First-principles data

r²SCAN predicts that Co4 Mg1 Tb1 in F-43m, #216 has a main component Vzz of the EFG tensor at Tb of 0.00 ×10²¹ V/m², a main component Vzz of the EFG tensor at Mg of 0.00 ×10²¹ V/m², a main component Vzz of the EFG tensor at Co of -2.25 ×10²¹ V/m², a Co quadrupolar asymmetry parameter ηQ of 0.00, a Co NQCC (absolute value) of 22.8 MHz and a max. NQR freq. (Co) of 4.89 MHz. r2SCAN+rVV10 shifted to the HSE06 gap predicts that KTl2TmCl6 in R-3 has a refractive index for 589 nm light polarised normal to the c axis of 1.85 and a nc(589 nm) of 1.84. r²SCAN predicts that As4 Hf1 Mo1 in Cm, #8 has a real part of the dielectric function at 633 nm of 18 and an Im(ε) at 633 nm of 22. r2SCAN with HSE06 band edges predicts that interstitial Ag in Ag3AsS4 in Pmn21 (in the growth that favours it most) (remark: further charges may be stable) has a formation energy with the Fermi level at midgap of 0.60 eV. r²SCAN predicts that Ba3Tm4O9 in R32 has an electron effective mass in the ab plane of 1.5 m₀ and an electron effective mass along [001] of 0.72 m₀. HSE gives Cu2 Ge1 S1 Te2 in Imm2, #44 a calculated band gap of 0.00 eV. r²SCAN gives Zn2SiSe4 in I-42m a volume of 24.0 Å³ per atom. r²SCAN gives Al3 Ca3 Ge2 Zn1 in P-62m, #189 a hyperbolic bandwidth of 0.00 eV and a mean ε2 over 800–2500 nm (interband only, no Drude term) of 24. r2SCAN+rVV10 predicts that Ag3 Sc1 Te6 Y2 in C2/m, #12 has a rigidity modulus of 11.6 GPa, an E of 32.4 GPa, a Poisson's ratio σ of 0.39, a calculated density of 6.50 g cm⁻³, a bulk modulus of elasticity of 50.1 GPa and an elastic anisotropy (universal index) of 6.1. r2SCAN+rVV10 predicts that CsRb3Cu2As2 in Pm has a bulk modulus of elasticity of 21.5 GPa. r²SCAN predicts that Ge1 La1 Pd3 in Cmcm, #63 has a formation enthalpy of -0.82 eV atom⁻¹. r²SCAN predicts that YMn2GeSi in I4mm (remark: metallic, and in good metals electrons carry most of the heat) has a bulk modulus divided by modulus of rigidity of 1.51, a longitudinal speed of sound of 5.46 km s⁻¹, a vt of 3.23 km s⁻¹, an average sound velocity of 3.58 km s⁻¹, a θ_Debye of 411 K and an amorphous limit of the lattice thermal conductivity of 0.99 W/m-K. r2SCAN+D3(BJ) predicts that SrZrF6 in Cmme has a frequency of the lowest Γ-point optical mode (negative values denote imaginary frequencies) of -33.03 cm-1, a mean high-frequency relative permittivity of 2.401 and an orientationally averaged refractive index in the long-wavelength limit of 1.549. r²SCAN predicts that RbK2AgO2 in Pnnm has a rigidity modulus of 11.3 GPa, an E of 29.3 GPa, a Poisson's ratio σ of 0.30, a calculated density of 3.60 g cm⁻³, a bulk modulus of elasticity of 23.8 GPa and an elastic anisotropy (universal index) of 3.3. r2SCAN+U gives Ac3 Co1 Cu2 O9 in P-3m1, #164 a main component Vzz of the EFG tensor at Cu of -4.44 ×10²¹ V/m², a Cu quadrupolar asymmetry parameter ηQ of 0.02, a Cu NQCC (absolute value) of 23.6 MHz, a max. NQR freq. (Cu) of 11.8 MHz, a main component Vzz of the EFG tensor at Co of 10.6 ×10²¹ V/m² and a Co quadrupolar asymmetry parameter ηQ of 0.48. r2SCAN with HSE06 band edges predicts that N on O's site in Ag2W2O7 in P-1 (site 2i at 0.11 0.14 1.0) has a number of unpaired electrons in the 0 charge state of 1 and a number of unpaired electrons in the -1 charge state of 0.00. r2SCAN+rVV10 predicts that ScPuCl6 in C2/m has an in-plane electron effective mass of 6.2 m₀, an electron density-of-states effective mass of 10 m₀, a conduction band effective density of states Nc at 300 K of 8.1e+20 cm^-3, an energy separation to the next conduction band of the same spin of 0.00 eV, an energy offset to the CBM of the other spin channel of 0.99 eV and a hole density-of-states effective mass of 20 m₀. r2SCAN+U+rVV10 gives Br6 Li1 Rb1 W1 in C2/c, #15 a magnetization M of 0.00 μB per atom. r2SCAN+rVV10 predicts that Cl12 Cu2 Pb5 in C2/m, #12 has a Cu–Cl nearest-neighbor distance of 2.32 Å and a Pb–Cl nearest-neighbor distance of 2.70 Å. r²SCAN predicts that B2 RhGa in Pm-3m, #221 has a volume-normalised absorption cross-section of a small spherical particle in water over 400–700 nm of 15 μm²/μm³ and a volume-normalised absorption cross-section of a small spherical particle in water over 700–1350 nm of 7.7 μm²/μm³. r2SCAN+rVV10 predicts that K1 Li1 Te1 in P4/nmm, #129 has a bulk modulus B0 of 22 GPa. r²SCAN gives Au1 Pb4 in Ccce, #68 a magnetization M of 0.00 μB per atom. HSE predicts that a (110) slab of chalcopyrite ZnSiAs2 (top layer ZnSiAs2, then ZnSiAs2, from the bulk band edges) has a surface electron affinity (EA) of 3.63 eV. r2SCAN+rVV10 predicts that Mn1 Na2 Te3 in C2/m, #12 has an average Bader volume of Na of 10.1 Å^3, an average Bader volume of Mn of 12.6 Å^3 and an average Bader volume of Te of 44.5 Å^3. r2SCAN+rVV10 predicts that Ag1 Ga1 S4 Sn1 in I-4, #82 (temp. 600 K) has a cubic force at classical thermal amplitudes (% of harmonic) of 27, a percentage contribution of four-phonon processes to the scattering of heat-carrying phonons of 33 and a percentage contribution of tunneling to thermal conductivity of 10. HSE predicts that Lu1 Na5 O16 W4 in I41/a, #88 has a calculated band gap of 6.10 eV. r²SCAN gives HgCd(SeCN)4 in I-4 a C16 of -0.1 GPa. r2SCAN+rVV10 predicts that Cs1 Sc1 Se1 Te2 Zn1 in Cmcm, #63 has a main component Vzz of the EFG tensor at Te of 16.4 ×10²¹ V/m², a Te quadrupolar asymmetry parameter ηQ of 0.07, a main component Vzz of the EFG tensor at Se of 9.44 ×10²¹ V/m² and a Se quadrupolar asymmetry parameter ηQ of 0.25. r2SCAN+rVV10 predicts that NdHg (110) on a MgF2 (110) substrate has a minimum atom–atom distance between film and substrate of 2.46 Å and an interface dipole of -0.39 eV. r²SCAN gives Mg3WN4 in Pmn21 a magnesium phonon band centre of 320 cm-1, a tungsten phonon band centre of 203 cm-1 and a nitrogen phonon band centre of 560 cm-1. PBEsol+DMFT predicts that F6 In2 Mn1 Zn1 in Fm-3m, #225 ((110)-plane biaxial strain: +2%) has a calculated band gap of 3.57 eV. r2SCAN+rVV10 gives At1 Cl2 Gd1 in C2/m, #12 a ⟨q_Bader⟩(Gd) of 2.00 e, a ⟨q_Bader⟩(At) of -0.57 e and a ⟨q_Bader⟩(Cl) of -0.72 e.